DFT results

r2SCAN gives LiBeH₃ (space group R3̄) an electronic permittivity by r2SCAN of 3.04.

r2SCAN gives Ca₂AlTaO₆ (space group R3̄) an electronic permittivity by r2SCAN of 4.00.

r2SCAN gives calciotantite (CaTa₄O₁₁) an electronic permittivity by r2SCAN of 4.74.

r2SCAN gives LiInS₂ (space group Pna2₁) an electronic permittivity by r2SCAN of 4.59.

r2SCAN gives Tl₄Al₃Ge₃O₁₂Cl (space group P4̄3n) an electronic permittivity by r2SCAN of 3.03.

r2SCAN gives CsClF₂ (space group R3̄m) an electronic permittivity by r2SCAN of 2.40.

r2SCAN gives MgIn₂S₄ (space group I4̄) an electronic permittivity by r2SCAN of 4.84.

r2SCAN gives Ba2CaTeO6 (space group Fm-3m) an electronic permittivity by r2SCAN of 3.69.